Simulation summary

| Crystal | Space group | Theory | Remark | Result |
|---|---|---|---|---|
| C16H14O5 | P-1 | r²SCAN+rVV10 | - | energy above hull (E_hull) 265 meV per atom; atomization energy per atom 5.09 eV atom⁻¹; mass per unit volume 1.51 g/cm³ |
| F5FeRb2 | Pnma | r²SCAN+U | - | energy above hull (E_hull) 0.0 meV per atom; mass per unit volume 4.07 g/cm³ |
| GaI4NaRb2 | P2/m | r²SCAN+rVV10 | - | energy above hull (E_hull) 74 meV per atom; atomization energy per atom 2.72 eV atom⁻¹; mass per unit volume 3.92 g/cm³; E_form (SOC) -1.253 eV atom⁻¹ |
| Rb2Tm2NpS6 | C2/m | r²SCAN+rVV10 | 4f levels left out | energy above hull (E_hull) 0.0 meV per atom; mass per unit volume 4.95 g/cm³; net non-4f magnetic moment 0.00 μB per formula unit |